Computed values

Mg2In3GaO8 in R-3m, no. 166 (-3.6% biaxial strain in the (11-20) plane, other dimensions held) was studied in r²SCAN, where its ε(0) equals 8.4.
Within r2SCAN+rVV10, LaGeI in P-3m1, no. 164 is found to have a modulus of rigidity of 12 GPa and a Young's modulus E of 31 GPa.
Within r²SCAN, Ag16Hg7Ge8NbO32 in P1, no. 1 is found to have a mass per unit volume of 7.43 g/cc, an energy relative to competing phases of 102 meV atom⁻¹, a cohesive energy Ec of 3.66 eV atom⁻¹ and an electronic density of states at the Fermi level N(EF) of 0.05 per eV per atom.
Within r2SCAN with HSE06 band edges, Si on the Ga site (SiGa) in CaGaO(BO3) in Ccc2, no. 37 is found to have an emission FWHM at 300 K for hole capture in charge state 0 of 0.97 eV.
Within GW (G0W0@r2SCAN), MgH4O2Br2 in C2/m, no. 12 is found to have a computed lowest direct band-gap energy E_dir of 7.659 eV.
VCrPd in P4/nmm was studied in r²SCAN, where its L* (CIELAB colour) equals 80, its a* equals 1, its yellowness (b*) equals 2 and its chroma C* equals 3.
Within r²SCAN, EuGaGe in P63/mmc, no. 194 is found to have an electric field gradient Vzz at Ga of 1.17 ×10²¹ V/m², a gallium electric field gradient (EFG) asymmetry parameter of 0.06, a magnitude of CQ(Ga) of 4.83 MHz, a highest nuclear quadrupole resonance frequency of gallium of 2.42 MHz, an electric field gradient Vzz at Ge of -3.17 ×10²¹ V/m² and a germanium electric field gradient (EFG) asymmetry parameter of 0.04.
Within WC, InGaNAs in Pm (remark: doubtful: it includes the strain energy of another functional's geometry) is found to have an enthalpy of formation of 0.05 eV atom⁻¹.